DFT results

When a (010)-oriented MgNi$_4$O$_9$ surface in P2/c, monoclinic (2 O termination above 2 O and Mg, from the bulk band edges) is calculated with HSE, the surface electron affinity is 4.9 eV.
We ran DFT-LDA on a sheet of 16H polytype of CdI2 in P63mc (1 layer) and found that its surface electron affinity is 4.0 eV.
When a (100)-oriented Ca$_2$TeO$_5$ surface in C2/c, monoclinic (Ca termination above 2 O, from the bulk band edges) is calculated with HSE, the surface electron affinity is 0.9 eV.
We ran r²SCAN on the (10-1) surface of LiBa2ReN4 in P21/m (ending in Ba over Li, from the bulk band edges) and found that its surface electron affinity is 0.6 eV.
When the (100) surface of KNaMoO2F4 in P4/nmm (12.0 Å film) is calculated with DFT-LDA (remark: doubtful: the cells may differ in a second way, such as a distortion that only some of them made, so their differences needn't come from the stated change), the surface electron affinity is 4.3 eV.
We ran r²SCAN on a (100)-oriented FeLiO$_3$ surface in Pnna, orthorhombic (7.1 Å film) (remark: not the ground state) and found that its surface electron affinity is 6.7 eV.
When a sheet of AlOCl is calculated with r²SCAN, the electron affinity is 1.3 eV.
We ran HSE on the (112) surface of InPS4 in I-4 (ending in S over 2 S, from the bulk band edges) and found that its surface electron affinity is 4.2 eV.
When the (010) surface of alpha-Mg2V2O7 in P21/c (ending in O (out of MgO5) over V, O, MgO4 (out of MgO5) and Mg, from the bulk band edges) is calculated with r²SCAN, the surface electron affinity is 5.0 eV.
When a (01$\bar{1}$1)-oriented Ti$_3$La$_6$S$_{14}$ surface in P3, trigonal (La termination above 2 S, from the bulk band edges) is calculated with r²SCAN, the surface electron affinity is 3.7 eV.
When a (001)-oriented AgC$_2$S$_2$O$_6$F$_6$ surface in P$\bar{1}$, triclinic (2 F termination above F, from the bulk band edges) is calculated with r2SCAN+rVV10, the surface electron affinity is 6.6 eV.
We ran HSE on the (10-1) surface of SrCaSiO4 in P21/m (ending in Ca over O, from the bulk band edges) and found that its surface electron affinity is -1.2 eV.
When a (100)-oriented InLi$_2$SbSe$_4$ surface in I$\bar{4}$m2, tetragonal (8.4 Å film) is calculated with GGA-PBEsol, the surface electron affinity is 4.6 eV.
When a (100)-oriented AuCs$_3$Ge$_4$ surface in Pmmn, orthorhombic (10.7 Å film) is calculated with r2SCAN+D3(BJ), the surface electron affinity is 2.0 eV.
When a (103)-oriented MgCu$_2$SiS$_4$ surface in I$\bar{4}$2m, tetragonal (S termination above Si, from the bulk band edges) is calculated with HSE, the surface electron affinity is 3.2 eV.
When a (010)-oriented Ca$_3$Ge$_2$P$_4$ surface in P2$_1$/c, monoclinic (Ca$_2$P termination above P, from the bulk band edges) is calculated with HSE, the surface electron affinity is 3.3 eV.